First-principles data

When α-VO(SO4) (temperature: 300) is calculated with Boltzmann equation in the hybrid HSE06 (remark: without scattering by spins), the mean lattice thermal conductivity at 300 K by the Boltzmann equation in HSE06 is 4.76 W/(m K), the lattice thermal conductivity in its worst direction at 300 K by the Boltzmann equation in HSE06 is 1.39 W/(m K) and the ratio of the best direction's lattice thermal conductivity to the worst's at 300 K by the Boltzmann equation in HSE06 is 4.63. We ran Boltzmann equation in the hybrid HSE06 on Hf2 O9 V2 (Cmce) (temperature: 300) and found that its mean lattice thermal conductivity at 300 K by the Boltzmann equation in HSE06 is 3.76 W/(m K), its lattice thermal conductivity in its worst direction at 300 K by the Boltzmann equation in HSE06 is 3.37 W/(m K), its ratio of the best direction's lattice thermal conductivity to the worst's at 300 K by the Boltzmann equation in HSE06 is 1.26, its mean width of the phonons, as a share of their frequency, at 300 K by the Boltzmann equation in HSE06 is 2.66 % and its share of the lattice thermal conductivity that is tunnelling between modes at 300 K by the Boltzmann equation in HSE06 is 13.00 %. We ran Boltzmann equation in the hybrid HSE06 on Ge1 Mo1 N4 (R3m) (temperature: 300, grain: 20) and found that its mean lattice thermal conductivity at 300 K by the Boltzmann equation in HSE06 is 100.58 W/(m K), its lattice thermal conductivity in its worst direction at 300 K by the Boltzmann equation in HSE06 is 93.47 W/(m K), its ratio of the best direction's lattice thermal conductivity to the worst's at 300 K by the Boltzmann equation in HSE06 is 1.23, its mean width of the phonons, as a share of their frequency, at 300 K by the Boltzmann equation in HSE06 is 0.35 %, its share of the lattice thermal conductivity that is tunnelling between modes at 300 K by the Boltzmann equation in HSE06 is 0.08 % and its mean lattice thermal conductivity in HSE06 at 300 K in grains of 20 nm is 14.5 W/(m K). When YbF2 (Fm-3m) (temperature: 300) is calculated with Boltzmann equation in the hybrid HSE06, the mean lattice thermal conductivity at 300 K by the Boltzmann equation in HSE06 is 4.35 W/(m K), the lattice thermal conductivity in its worst direction at 300 K by the Boltzmann equation in HSE06 is 4.35 W/(m K), the ratio of the best direction's lattice thermal conductivity to the worst's at 300 K by the Boltzmann equation in HSE06 is 1.00, the mean width of the phonons, as a share of their frequency, at 300 K by the Boltzmann equation in HSE06 is 5.38 % and the share of the lattice thermal conductivity that is tunnelling between modes at 300 K by the Boltzmann equation in HSE06 is 6.23 %. When ThZnSbN (P4/nmm) (temperature: 300) is calculated with Boltzmann equation in the hybrid HSE06 (remark: k-mesh untested), the mean lattice thermal conductivity at 300 K by the Boltzmann equation in HSE06 is 4.61 W/(m K), the lattice thermal conductivity in its worst direction at 300 K by the Boltzmann equation in HSE06 is 1.56 W/(m K) and the ratio of the best direction's lattice thermal conductivity to the worst's at 300 K by the Boltzmann equation in HSE06 is 3.94. We ran Boltzmann equation in the hybrid HSE06 on Cu3 Hf1 O11 Ta3 (C2/c) (temperature: 300) and found that its mean lattice thermal conductivity at 300 K by the Boltzmann equation in HSE06 is 2.86 W/(m K), its mean width of the phonons, as a share of their frequency, at 300 K by the Boltzmann equation in HSE06 is 2.32 % and its share of the lattice thermal conductivity that is tunnelling between modes at 300 K by the Boltzmann equation in HSE06 is 20.37 %. When NdVO4 (P21/c) (temperature: 300) is calculated with Boltzmann equation in the hybrid HSE06, the mean lattice thermal conductivity at 300 K by the Boltzmann equation in HSE06 is 2.09 W/(m K), the lattice thermal conductivity in its worst direction at 300 K by the Boltzmann equation in HSE06 is 1.87 W/(m K), the ratio of the best direction's lattice thermal conductivity to the worst's at 300 K by the Boltzmann equation in HSE06 is 1.20, the mean width of the phonons, as a share of their frequency, at 300 K by the Boltzmann equation in HSE06 is 3.31 % and the share of the lattice thermal conductivity that is tunnelling between modes at 300 K by the Boltzmann equation in HSE06 is 21.31 %.